formula & space group & functional & result \\
\hline
FeErC2 & Amm2 & r2SCAN & states at the Fermi level per eV per atom of its element (Er 5d) 0.29; states at the Fermi level per eV per atom of its element (Fe 3d) 0.93; states at the Fermi level per eV per atom of its element (C 2p) 0.13 \\
Al3Au2Ba & C2/m & r2SCAN & states at the Fermi level per eV per atom of its element (Ba 5d) 0.58; states at the Fermi level per eV per atom of its element (Au 5d) 0.071; states at the Fermi level per eV per atom of its element (Al 3p) 0.31 \\